Q: What does r2SCAN+U give for K₄PuF₁₀ (C2/m)?
A: The theoretical band gap is 1.90 eV.

Q: What does DFT-r2SCAN give for Ti₃Ir₂Ga₃ (P-62m)?
A: The elastic constant (C11) is 249 GPa, the elastic constant (C12) is 141 GPa, the elastic constant (C13) is 99.0 GPa, the elastic constant (C33) is 288 GPa and the elastic constant (C44) is 97.1 GPa.

Q: What does r2SCAN+U give for Sr₂VWO₆ (C2/m)?
A: The net moment is 0.00 μB per atom.

Task: estimate the GAM result for a 2D slab of ordered HfS₁.₅Se₀.₅ (Pm) (3-layer).
Answer: mean electron mass 0.45 electron masses

Task: estimate the DFT-PBEsol result for InGaAl2N4 (R-3m) (-3% uniaxial strain along [0001]).
Answer: theoretical smallest direct gap 2.438 eV

Task: estimate the r2SCAN+rVV10 result for CaAlGeCl₇ (P3).
Answer: density 2.08 g/cm³, energy above competing phases 45 meV/atom and cohesive energy 3.75 eV/atom

Task: estimate the DFT-r2SCAN result for Fe4PtPd2Ni3 (P4mm).
Answer: density of states within about 0.2 eV of the Fermi level 0.755 states/eV per atom, spin polarisation near the Fermi level -58.58 %, shear modulus (Hill average) 68.68 GPa, Young's modulus (Hill average) 184.3 GPa, elastic constant C11 313.2 GPa and elastic constant C12 91.83 GPa

Q: What does DFT-r2SCAN give for LaMgZn11 (C2/m)?
A: The electrons per atom (filled shells, La 5d) is 3.5, the band centre from the Fermi level (filled shells, La 5d) is -2.05 eV, the electrons per atom (filled shells, La 4f) is 0.2, the band centre from the Fermi level (filled shells, La 4f) is -1.71 eV, the electrons per atom (filled shells, Zn 3d) is 10 and the band centre from the Fermi level (filled shells, Zn 3d) is -7.65 eV.

Task: estimate the DFT-HSE06 result for the H interstitial (Hᵢ) in CsLiHgS₂ (Cmme).
Answer: transition level above valence band (+1/-1) 2.37 eV and transition level below conduction band (+1/-1) 1.12 eV

Task: estimate the isotropic Eliashberg theory in r2SCAN result for ScHfGe₄ (Amm2).
Answer: superconducting temperature by isotropic Eliashberg theory 0.0 K

Task: estimate the DFT-r2SCAN result for Sc₃Ni₈Ga₄ (Fm-3m).
Answer: states at the Fermi level 0.74 per eV per atom

Task: estimate the HSE06 + SOC result for conduction-band electrons in cubic perovskite lanthanum gallate.
Answer: highest power factor over relaxation time (300 K) 5.7 ×10¹⁰ W/(m K² s), highest power factor over relaxation time (600 K) 17 ×10¹⁰ W/(m K² s) and highest power factor over relaxation time (900 K) 28 ×10¹⁰ W/(m K² s)

Task: estimate the DFT-r2SCAN result for Tb4Co3Ga16 (P4/mmm).
Answer: mean interband ε2 from 800 to 2500 nm 36

Q: What does r2SCAN+rVV10 give for Rb2GeOSe2 (C2/m) (remark: elastically unstable)?
A: The elastic constant (C44) is -2.7 GPa, the elastic constant (C55) is 12.6 GPa, the elastic constant (C66) is 0.0 GPa, the elastic constant (C15) is -1.1 GPa, the elastic constant (C25) is -2.6 GPa and the elastic constant (C35) is -6.9 GPa.

Task: estimate the DFT-r2SCAN result for Li₂PuN₂ (P-3m1).
Answer: interband ε2 (0.5 eV) 4.3, interband ε2 (0.75 eV) 8.1, interband ε2 (1 eV) 8.4, interband ε2 (1.25 eV) 7.3, interband ε2 (1.5 eV) 7.0 and interband ε2 (2 eV) 4.0

Q: What does HSE06 + SOC give for BaAg₂GeSe₃S (P1)?
A: The undoped Seebeck coefficient (600 K) is -58 μV/K and the undoped Seebeck coefficient (900 K) is -42 μV/K.

Task: estimate the HSE06 + SOC result for p-type transport in Na₂TiGeO₅ (P4/nmm).
Answer: Seebeck coefficient at 300 K (doping 1e+18 per cm³) 678 μV/K, Seebeck coefficient at 300 K (doping 1e+19 per cm³) 480 μV/K, Seebeck coefficient at 300 K (doping 1e+20 per cm³) 282 μV/K and Seebeck coefficient at 300 K (doping 1e+21 per cm³) 93 μV/K

Q: What does r2SCAN+D4 give for a (100) slab of uranyl selenite (UO₂(SeO₃)) (P2₁/m)?
A: The surface energy is 0.21 J/m².

Task: estimate the DFT-HSE06 result for a configurationally random alloy of Sc₀.₇₅Ga₀.₂₅TaO₄ (P2/c).
Answer: gaps to the conduction edge at other points (near k = (0.12, 0, 0.36)) 5.64 eV, gaps to the conduction edge at other points (near k = (0.36, 0, −0.39)) 5.92 eV, gaps to the conduction edge at other points (near k = (0.29, 0.49, 0.35)) 5.93 eV, gaps to the conduction edge at other points (near k = (0.05, 0.5, 0.34)) 5.95 eV, gaps to the conduction edge at other points (near k = (0.3, 0, 0.18)) 6.05 eV and gaps to the conduction edge at other points (zone-boundary point k = (0, 0.5, 0)) 6.09 eV

Q: What does r2SCAN+U give for Cu₂MnO₄ (I4₁/amd)?
A: The nearest neighbours (Cu–O) is 1.85 Å and the nearest neighbours (Mn–O) is 1.97 Å.

Q: What does r2SCAN+rVV10 give for Cs₂MnSnS₄ (Fddd)?
A: The energy above hull is 18 meV/atom, the cohesive energy is 3.73 eV/atom, the density is 3.67 g/cm³ and the formation energy with spin-orbit coupling is -1.129 eV/atom.

Q: What does r2SCAN+rVV10 give for C₈H₅CuN₇O₂ (P-1)?
A: The theoretical least direct gap slope with log volume is 2.30 eV, the log moment slope with log volume is 0.01 and the hydrostatic bulk modulus is 14.8 GPa.

Q: What does TASK give for K₄BeP₂ (R-3m)?
A: The theoretical band gap is 3.46 eV.

Task: estimate the G0W0+BSE result for xenon (Xe) (P6₃/mmc).
Answer: binding energy of the lowest direct exciton 1.557 eV, energy of the lowest bright exciton 8.237 eV and refractive index at 589 nm with excitons 1.475
In experiments on Xe (solid, Fm-3m), the exciton binding energy is 1 eV (Γ(3/2) exciton series, VUV absorption exciton series) and the refractive index is 1.49 (at 488 nm, 60 K).